Calculated properties

Crystal  Symmetry  Functional  Absorption of a small sphere in water (400 to 700 nm) [μm²/μm³]  Absorption of a small sphere in water (700 to 1350 nm) [μm²/μm³]
ordered YAs₀.₇₅P₀.₂₅  Cmmm  r²SCAN  12  3.8
Ga₃Cu₂Sr  Cmcm  r²SCAN  11  3.3
BiPd₂Mg₆  Immm  r²SCAN  19  3.4
Pt₂Ge₅  C2/c  r²SCAN  9.6  3.6
ordered LiMgRhIn₀.₅Ga₀.₅  P4̄m2  r²SCAN  31  4.3
AlHf₂Si  Amm2  r²SCAN  13  6.0
Zn₁₂Lu  I4/mmm  r²SCAN  7.8  3.7
RhFeTi₂  P4/mmm  r²SCAN  12  4.6
Al₃Cu₅  Cmmm  r²SCAN  12  7.0
SrCuAs2  P4/nmm  r²SCAN  30  2.2
InAg₅Mg₃  P6₃/mcm  r²SCAN  13  2.7
ordered CaMg₀.₅Zn₁.₅Ga₂  P4̄m2  r²SCAN  15  6.4
Ga₄ZnSr₂Ge₃  P4̄m2  r²SCAN  12  3.7
Pd₆HfLi  P4/mmm  r²SCAN  12  6.7
Pt₂Mg₈Ge  Immm  r²SCAN  16  5.2
CaNiSi  P21/c  r²SCAN  21  5.8